DFT results

Compound, Space group, Theory, Result
Ca6InO8, "Fm-3m, cubic", r2SCAN, Vzz(Ca) 1.97 ×10²¹ V/m²; electric field gradient asymmetry η at the calcium nucleus 0.59; magnitude of CQ(Ca) 1.94 MHz; highest ν_NQR(Ca) 0.400 MHz; Vzz(In) 0.00 ×10²¹ V/m²
Ag3In(AsO4)2, "C2/m, monoclinic", r2SCAN, Vzz(In) 5.60 ×10²¹ V/m²; electric field gradient asymmetry η at the indium nucleus 0.16; magnitude of CQ(In) 104 MHz; highest ν_NQR(In) 17.4 MHz; Vzz(As) 2.37 ×10²¹ V/m²; electric field gradient asymmetry η at the arsenic nucleus 0.85
Zr3SbN, Cmcm, r2SCAN, Vzz(Sb) 4.44 ×10²¹ V/m²; electric field gradient asymmetry η at the antimony nucleus 0.29; magnitude of CQ(Sb) 58.3 MHz; highest ν_NQR(Sb) 17.2 MHz; Vzz(N) -1.48 ×10²¹ V/m²; electric field gradient asymmetry η at the nitrogen nucleus 0.78
Ni2GaSi, "P4/mmm, tetragonal", r2SCAN, Vzz(Ni) 0.49 ×10²¹ V/m²; electric field gradient asymmetry η at the nickel nucleus 0.00; magnitude of CQ(Ni) 1.94 MHz; highest ν_NQR(Ni) 0.968 MHz; Vzz(Ga) -0.42 ×10²¹ V/m²; electric field gradient asymmetry η at the gallium nucleus 0.00
CaAg4Zn2Al, "R-3m, rhombohedral", r2SCAN, Vzz(Ca) -0.49 ×10²¹ V/m²; electric field gradient asymmetry η at the calcium nucleus 0.00; magnitude of CQ(Ca) 0.479 MHz; highest ν_NQR(Ca) 0.103 MHz; Vzz(Zn) 3.21 ×10²¹ V/m²; electric field gradient asymmetry η at the zinc nucleus 0.00
Fr2NaInCl6, "Fm-3m, cubic", r2SCAN+rVV10, Vzz(Fr) 0.00 ×10²¹ V/m²; Vzz(Na) 0.00 ×10²¹ V/m²; Vzz(In) 0.00 ×10²¹ V/m²; Vzz(Cl) 11.8 ×10²¹ V/m²; electric field gradient asymmetry η at the chlorine nucleus 0.00; magnitude of CQ(Cl) 23.3 MHz
LaY2ScO, "P4/mmm, tetragonal", r2SCAN, Vzz(Sc) -2.50 ×10²¹ V/m²; electric field gradient asymmetry η at the scandium nucleus 0.44; magnitude of CQ(Sc) 13.3 MHz; highest ν_NQR(Sc) 2.79 MHz; Vzz(O) -0.85 ×10²¹ V/m²; electric field gradient asymmetry η at the oxygen nucleus 0.12
CsNaWF6, "P-31c, trigonal", r2SCAN+U, Vzz(Cs) -8.62 ×10²¹ V/m²; electric field gradient asymmetry η at the cesium nucleus 0.00; magnitude of CQ(Cs) 0.715 MHz; highest ν_NQR(Cs) 0.153 MHz; Vzz(Na) 0.41 ×10²¹ V/m²; electric field gradient asymmetry η at the sodium nucleus 0.00
K3Na2NpO6, "C2/m, monoclinic", r2SCAN, Vzz(Na) 0.97 ×10²¹ V/m²; electric field gradient asymmetry η at the sodium nucleus 0.23; magnitude of CQ(Na) 2.44 MHz; highest ν_NQR(Na) 1.23 MHz; Vzz(Np) 3.10 ×10²¹ V/m²; electric field gradient asymmetry η at the neptunium nucleus 0.25
FeCr4F12, "Immm, orthorhombic", r2SCAN+U, Vzz(Fe) 21.1 ×10²¹ V/m²; electric field gradient asymmetry η at the iron nucleus 0.16; Vzz(Cr) 3.03 ×10²¹ V/m²; electric field gradient asymmetry η at the chromium nucleus 0.31; magnitude of CQ(Cr) 11.0 MHz; highest ν_NQR(Cr) 5.58 MHz
Zn4B6O12S, "I-43m, cubic", r2SCAN, Vzz(Zn) -2.64 ×10²¹ V/m²; electric field gradient asymmetry η at the zinc nucleus 0.00; magnitude of CQ(Zn) 7.78 MHz; highest ν_NQR(Zn) 2.33 MHz; Vzz(B) -0.14 ×10²¹ V/m²; electric field gradient asymmetry η at the boron nucleus 0.00
Ca2GaSi2, C2/m, r2SCAN, Vzz(Ga) 1.76 ×10²¹ V/m²; electric field gradient asymmetry η at the gallium nucleus 0.33; magnitude of CQ(Ga) 7.29 MHz; highest ν_NQR(Ga) 3.71 MHz
Ni6GaAl, P4/mmm, r2SCAN, Vzz(Ga) 0.29 ×10²¹ V/m²; electric field gradient asymmetry η at the gallium nucleus 0.00; magnitude of CQ(Ga) 1.19 MHz; highest ν_NQR(Ga) 0.597 MHz; Vzz(Al) -0.08 ×10²¹ V/m²; electric field gradient asymmetry η at the aluminum nucleus 0.00
GeOSe, "Cc, monoclinic", r2SCAN, Vzz(Ge) -4.03 ×10²¹ V/m²; electric field gradient asymmetry η at the germanium nucleus 0.77; magnitude of CQ(Ge) 19.1 MHz; highest ν_NQR(Ge) 3.02 MHz; Vzz(O) 12.1 ×10²¹ V/m²; electric field gradient asymmetry η at the oxygen nucleus 0.53
LaMg2Al, Cmcm, r2SCAN, Vzz(La) 7.98 ×10²¹ V/m²; electric field gradient asymmetry η at the lanthanum nucleus 0.78; magnitude of CQ(La) 39.8 MHz; highest ν_NQR(La) 7.96 MHz; Vzz(Mg) -0.43 ×10²¹ V/m²; electric field gradient asymmetry η at the magnesium nucleus 0.53
Ca3Mg9Rh2, Immm, r2SCAN, Vzz(Rh) -3.98 ×10²¹ V/m²; electric field gradient asymmetry η at the rhodium nucleus 0.93